First-principles data

We ran r2SCAN+U on F6InLiNi (P42nm) and found that its me* in the ab plane is 0.61 m_0 and its electron effective mass along the c axis is 0.58 m_0. We ran DFT (r2SCAN) on RbNaSeO3 (P-3m1) and found that its me* in the ab plane is 1.2 m_0 and its electron effective mass along the c axis is 1.4 m_0. When Au4HfSn4Zr2 (I-42m) is calculated with DFT (r2SCAN), the me* in the ab plane is 1.0 m_0 and the electron effective mass along the c axis is 0.35 m_0. When Cl9Li2Rb3U (P-3m1) is calculated with r2SCAN+U, the me* in the ab plane is 8.1 m_0 and the electron effective mass along the c axis is 34 m_0. When Br3ClH2Pr2 (P3m1) is calculated with r2SCAN+rVV10, the me* in the ab plane is 2.5 m_0 and the electron effective mass along the c axis is 2.5 m_0. We ran r2SCAN+U on SrNiRuO6 (C2) and found that its me* along b is 2.5 m_0, its me* (8° from a*) is 7.8 m_0 and its conduction-band effective mass at 8° from the c axis is 35 m_0. We ran r2SCAN+rVV10 on B5H11 (P21/c) and found that its me* (6° from a*) is 1.7 m_0, its me* along b is 6.4 m_0 and its conduction-band effective mass at 6° from the c axis is 7.5 m_0. We ran r2SCAN+rVV10 on C10H8Br2CdCl2N2 (P21/c) and found that its effective electron mass at 13° to the ab-plane normal is 3.3 m_0, its electron effective mass at 13° from the a axis is 3.9 m_0 and its me* along b is 38 m_0. We ran DFT (r2SCAN) on CsF6RhTl (P312) and found that its me* in the ab plane is 34 m_0. We ran DFT (r2SCAN) on CsRh3S5 (C2/m) and found that its effective electron mass at 8° to the ab-plane normal is 0.86 m_0, its me* along b is 1.4 m_0 and its electron effective mass at 8° from the a axis is 8.4 m_0. When FeO24P6V3 (R3) is calculated with r2SCAN+U, the me* in the ab plane is 8.8 m_0 and the electron effective mass along the c axis is 9.5 m_0. We ran DFT (r2SCAN) on BaSiSr (Pnma) and found that its electron effective mass along the c axis is 0.83 m_0, its me*[100] is 0.89 m_0 and its me* along b is 1.1 m_0. When CuS3SrY (Pnma) is calculated with DFT (r2SCAN), the me* along b is 0.38 m_0, the electron effective mass along the c axis is 0.95 m_0 and the me*[100] is 1.1 m_0. When F9HgK3Mg2 (P-3m1) is calculated with DFT (r2SCAN), the me* in the ab plane is 0.81 m_0 and the electron effective mass along the c axis is 1.1 m_0. When C14H16N2O4 (Pc) is calculated with r2SCAN+rVV10, the me*[100] is 2.2 m_0 and the me* along b is 13 m_0. When Br5PuSn (P21/m) is calculated with r2SCAN+rVV10, the me* along b is 4.8 m_0. We ran r2SCAN+rVV10 on Cl5FSnTl2 (I4mm) and found that its me* in the ab plane is 0.50 m_0 and its electron effective mass along the c axis is 0.59 m_0. When Tl2Pb2Se3 (C2/m) is calculated with r2SCAN+rVV10, the electron effective mass me* at 3° to [10−1] is 0.15 m_0, the effective electron mass at 28° to the ab-plane normal is 0.18 m_0 and the me* along b is 0.23 m_0. We ran r2SCAN+rVV10 on Ba3NbOP3 (Pnma) and found that its me*[100] is 0.82 m_0, its me* along b is 1.3 m_0 and its electron effective mass along the c axis is 1.7 m_0. We ran DFT (r2SCAN) on K2TiO3 (Cmcm) and found that its electron effective mass along the c axis is 1.1 m_0, its me*[100] is 3.3 m_0 and its me* along b is 6.3 m_0. We ran r2SCAN+rVV10 on Na2UI6 (R-3) and found that its me* in the ab plane is 18 m_0. When NaO4RbZn3 (Cm) is calculated with DFT (r2SCAN), the me* along b is 0.28 m_0, the conduction-band effective mass at 18° from the c axis is 0.29 m_0 and the me* (18° from a*) is 0.35 m_0. When SrTiGe2O7 (C2) is calculated with DFT (r2SCAN), the electron effective mass me* at 14° to [101] is 4.4 m_0, the electron effective mass me* at 8° to [10−1] is 8.4 m_0 and the me* along b is 28 m_0. We ran r2SCAN+rVV10 on C12H17KO (P21) and found that its me* along b is 1.8 m_0, its effective electron mass at 17° to the ab-plane normal is 4.5 m_0 and its electron effective mass at 17° from the a axis is 16 m_0.